{"compound": "Al4Zr3O12", "space_group": "#125", "system": "temperature: 300", "method": "DFT (r2SCAN)", "largest principal value of the r2SCAN BTE lattice thermal conductivity tensor at room temperature [W/(m·K)]": 7.26, "lattice contribution to the thermal conductivity at room temperature (directional average, single isotope per element, r2SCAN + BTE) [W/(m·K)]": 7.34, "four-phonon contribution to the total scattering rate of heat-carrying phonons at room temperature (BTE, r2SCAN) [%]": 3.4, "thermal-conductivity-weighted median phonon mean free path at room temperature from r2SCAN BTE calculations [nm]": 79.8, "a-axis lattice thermal conductivity at room temperature (r2SCAN, phonon BTE) [W/(m·K)]": 7.26, "lattice thermal conductivity along the b axis at room temperature (BTE, r2SCAN) [W/(m·K)]": 7.26}
{"compound": "ordered Mg0.5Cd0.5Se", "space_group": "#115", "method": "DFT (r2SCAN)", "largest principal value of the r2SCAN BTE lattice thermal conductivity tensor at room temperature [W/(m·K)]": 8.09}